Computed values

PBEsol run on Cu2HgTiS2Se2 (Fmm2, orthorhombic) finished: volume of the unit cell (Z = 4) = 677.3 Å³, volume per atom = 21.17 Å³
r2SCAN run on AgCdAlF6 (P-31c, trigonal) finished: conventional cell volume (18 atoms) = 249.1 Å³
r2SCAN run on reznitskyite (CaMgVO4F) finished: unit-cell volume = 394.6 Å³, number of atoms in the cell = 32
HISS run on HfTi3CN (Amm2, orthorhombic) finished: unit cell volume = 158.1 Å³, number of formula units Z = 2
r2SCAN run on Cd4Hg2S5Se (P3m1, trigonal) finished: unit cell volume (12 atoms) = 315.5 Å³
PBEsol run on Sc3CoSn3Ge2 (P-62m, hexagonal) finished: volume of the unit cell = 172.8 Å³, number of atoms in the cell = 9
PBE run on rhombohedral perovskite KNbO3 finished: unit cell volume (hexagonal axes) = 200.8 Å³, number of atoms in the cell = 15
r²SCAN+D3(BJ)-ATM run on Sc3GaO (P63/mmc, hexagonal) finished: cell volume (10 atoms) = 163.7 Å³, volume per atom = 16.37 Å³
PBE run on B2 MgPd finished: conventional cell volume (Z = 1) = 32.29 Å³
r2SCAN run on ScCuPb (P63mc) finished: cell volume V = 120.6 Å³, number of atoms in the cell = 6
rev-vdW-DF2 run on Ba5OS4 (R-3m) finished: unit cell volume (hexagonal axes, Z = 3) = 894.3 Å³
r2SCAN run on Cr5Si3 (I4/mcm, tetragonal) finished: conventional cell volume (32 atoms) = 390.1 Å³
PET-OMAD-S (machine-learned potential) run on TiTa2Mo3 (P4/mmm, tetragonal) finished: cell volume (6 atoms) = 95.98 Å³
r2SCAN run on Ta8W3Re5S2 (P4mm) finished: volume of the conventional unit cell (Z = 1) = 298.4 Å³, volume per atom = 16.58 Å³
AM05 run on TiNbWCu (Pmmm, orthorhombic) finished: volume of the unit cell (4 atoms) = 60.78 Å³, volume per atom = 15.19 Å³
PET-MAD-S 1.6 (machine-learned potential) run on Cs2K2HfS4 (C222, orthorhombic) finished: unit cell volume (Z = 2) = 801.1 Å³